First-principles data

According to r2SCAN+rVV10, Na2Se3 [Cmc21] has a calculated density of 3.90 g/cm3 and a cohesive energy of 2.85 eV atom⁻¹.
According to DFT (r2SCAN), Ac4Cu3IrO12 [C2/m] has a calculated density of 9.74 g/cm3, a formation energy ΔE_cp relative to the most competing phases of 19 meV atom⁻¹, a cohesive energy of 5.62 eV atom⁻¹ and a total density of states (TDOS) at E_F of 0.24 per eV per atom.
At the DFT (r2SCAN) level, TiMnCo4Si2 [#166] shows a calculated density of 7.26 g/cm3, a formation energy ΔE_cp relative to the most competing phases of 4 meV atom⁻¹, a cohesive energy of 5.10 eV atom⁻¹ and a total density of states (TDOS) at E_F of 0.21 per eV per atom.
At the r2SCAN+U+rVV10 level, Tl2CoCl4 [Pnma] shows a calculated density of 5.16 g/cm3 and a formation energy ΔE_cp relative to the most competing phases of 21 meV atom⁻¹.
According to r2SCAN+rVV10, TiZn [#123] has a calculated density of 6.19 g/cm3, a cohesive energy of 3.56 eV atom⁻¹ and a total density of states (TDOS) at E_F of 0.475 per eV per atom.
At the DFT (r2SCAN) level, aragonite-type LaBO3 shows a calculated density of 5.30 g/cm3 and a cohesive energy of 7.07 eV atom⁻¹. In experiments on LaBO3 (high-temperature monoclinic, P21/m), the density is 5.12 g/cm³ (X-ray density).
According to r2SCAN+rVV10, YPO4·H2O [#145] has a calculated density of 3.83 g/cm3, a formation energy ΔE_cp relative to the most competing phases of 27 meV atom⁻¹ and a cohesive energy of 5.54 eV atom⁻¹.
At the DFT (r2SCAN) level, TiMo6Mn [#139] shows a calculated density of 9.25 g/cm3, a formation energy ΔE_cp relative to the most competing phases of 95 meV atom⁻¹, a cohesive energy of 5.21 eV atom⁻¹ and a total density of states (TDOS) at E_F of 0.79 per eV per atom.
At the DFT (r2SCAN) level, ScTiN2 [#166] shows a calculated density of 4.87 g/cm3, a formation energy ΔE_cp relative to the most competing phases of -1 meV atom⁻¹ and a cohesive energy of 6.64 eV atom⁻¹.
According to DFT (r2SCAN), VNiP [#62] has a calculated density of 6.67 g/cm3, a formation energy ΔE_cp relative to the most competing phases of -38 meV atom⁻¹, a cohesive energy of 5.07 eV atom⁻¹ and a total density of states (TDOS) at E_F of 0.50 per eV per atom.
At the r2SCAN+rVV10 level, Hf5Sn2Te2S10 [#12] (no spin) shows a calculated density of 5.89 g/cm3 and a cohesive energy of 5.43 eV atom⁻¹.
At the DFT-PBE level, Ni2Ru [#71] shows a calculated density of 10.15 g/cm3, a formation energy ΔE_cp relative to the most competing phases of 114 meV atom⁻¹, a cohesive energy of 5.31 eV atom⁻¹ and a total density of states (TDOS) at E_F of 1.59 per eV per atom.